Ra2NiTe3O12 [R-3m]; r²SCAN+U; valence-band hole effective mass within the ab plane 4.5 m₀; m_h* (∥ c) 2.9 m₀
Na3Pm2(BO3)3 [Amm2]; r2SCAN; hole effective mass along [100] 1.7 m₀; m_h* (∥ c) 4.5 m₀; m*_h,b 7.0 m₀
monoclinic K₄Ba₂SnP₄ [Cc, monoclinic]; r²SCAN+rVV10; m* of holes at 25° from the normal to (001) 1.6 m₀; effective mass of holes in a direction inclined at 11° to [101̄] 6.2 m₀; m*_h,b 7.7 m₀
monoclinic Cu₂MgSiSe₂S₂ [C2, monoclinic]; r2SCAN; effective mass of holes at 19° to the c-axis 1.1 m₀; m*_h,b 1.2 m₀; m_h at 19° to the (100) plane normal 1.3 m₀
monoclinic C₆H₁₄O₆ [P2₁, monoclinic]; r²SCAN+rVV10; m_h at 7° to [100] 2.3 m₀; m* of holes at 7° from the normal to (001) 6.8 m₀; m*_h,b 12 m₀
monoclinic Pb₂FeO₂BrCl [Cm, monoclinic]; r²SCAN+U+rVV10; m*_h,b 6.7 m₀
Bi2MoSbO8 [Cmmm]; r²SCAN+U; m*_h,b 0.42 m₀; hole effective mass along [100] 0.59 m₀; m_h* (∥ c) 3.9 m₀
Sm(NO3)3·6H2O [P-1]; r²SCAN+rVV10; hole mass m_h at 3° off the b-axis 15 m₀
CoV3Sb2(PO4)6 [P1]; r²SCAN+U; effective mass of holes in a direction inclined at 7° to [11̄1] 5.1 m₀; effective mass of holes in a direction inclined at 5° to [111̄] 7.0 m₀; effective mass of holes in a direction inclined at 5° to [11̄1̄] 14 m₀
Rb2PdF6 [P63mc]; r2SCAN; valence-band hole effective mass within the ab plane 23 m₀
tetragonal K₄BiPu₃O₁₂ [I4/mmm, tetragonal]; r2SCAN; valence-band hole effective mass within the ab plane 8.2 m₀; m_h* (∥ c) 2.1 m₀
Sr3Cu2RhO9 [P-3m1]; r2SCAN; valence-band hole effective mass within the ab plane 2.8 m₀; m_h* (∥ c) 12 m₀
trigonal AgNiFeF₆ [P3̄1c, trigonal]; r²SCAN+U; valence-band hole effective mass within the ab plane 9.5 m₀; m_h* (∥ c) 5.9 m₀
rhombohedral CdPtF₆ [R3̄, rhombohedral]; r2SCAN; valence-band hole effective mass within the ab plane 6.1 m₀; m_h* (∥ c) 3.7 m₀
monoclinic In₂CrF₅ [C2/m, monoclinic]; r²SCAN+U+rVV10; m* of holes at 22° from the normal to (001) 0.59 m₀; effective mass of holes in a direction inclined at 3° to [101̄] 2.3 m₀; m*_h,b 4.9 m₀
C14H8N6O2 [P21/c]; r²SCAN+rVV10; m*_h,b 5.5 m₀; effective mass of holes in a direction inclined at 27° to [101] 8.8 m₀; hole effective mass along [101̄] 16 m₀
Ba5Sb8S17 [C2/c]; r²SCAN+rVV10; m_h at 9° to [100] 1.2 m₀; m*_h,b 3.0 m₀; m* of holes at 9° from the normal to (001) 8.4 m₀
RbCoSeCl6 [P1]; r²SCAN+U+rVV10; effective mass of holes in a direction inclined at 2° to [101̄] 2.5 m₀
monoclinic HgNpGe₂O₈ [C2/m, monoclinic]; r2SCAN; m*_h,b 2.5 m₀; m_h at 2° to [100] 3.0 m₀; m* of holes at 2° from the normal to (001) 18 m₀
BaAl2P2 [P21/c]; r2SCAN; m* of holes at 2° from the normal to (001) 0.61 m₀; m*_h,b 1.3 m₀; m_h at 2° to [100] 2.3 m₀
monoclinic C₁₆H₁₄CaO₈ [C2/c, monoclinic]; r²SCAN+rVV10; m*_h,b 7.5 m₀; effective mass of holes in a direction inclined at 17° to [101] 21 m₀; effective mass of holes in a direction inclined at 27° to [101̄] 23 m₀
orthorhombic Sr₂YMn₂GaO₇ [Ima2, orthorhombic]; r²SCAN+U; m*_h,b 2.5 m₀; m_h* (∥ c) 2.8 m₀
monoclinic K₃Tm(PO₄)₂ [P2₁/m, monoclinic]; r2SCAN; m_h at 3° to [100] 7.9 m₀; m*_h,b 9.5 m₀; m* of holes at 3° from the normal to (001) 14 m₀
Cs2TiNb6O18 [P-3m1]; r2SCAN; valence-band hole effective mass within the ab plane 4.5 m₀; m_h* (∥ c) 13 m₀